Simulation summary

- KCuZnF6 (space group Imma): r2SCAN E_f -2.32 eV per atom
- Ga2AlB2Sb5 (space group R3m): r2SCAN E_f 0.14 eV per atom
- Mg2HfTa3N6 (space group C2/m): r2SCAN E_f -1.39 eV per atom
- Fe₅Mn₂₄ (space group Fmm2): r2SCAN E_f 0.12 eV per atom
- ErPdBi (space group F-43m): BLYP E_f -0.93 eV per atom
- Cs2PuI6 (space group Fm-3m): r2SCAN+U E_f -1.48 eV per atom
- PdNi₂Na₂Se₄ (space group C2/m): r2SCAN+rVV10 E_f -0.62 eV per atom
- BiIn₂La (space group P4/mmm): r2SCAN+rVV10 E_f -0.63 eV per atom
- Ba3Ru2O7 (space group I4/mmm): r2SCAN E_f -2.19 eV per atom
- Fe₄Zr₃Ge₄ (space group Immm): r2SCAN E_f -0.48 eV per atom
- Li4NdHo3Se8 (space group R-3m): r2SCAN E_f -1.95 eV per atom
- VIr (space group P21/m): r2SCAN E_f -0.53 eV per atom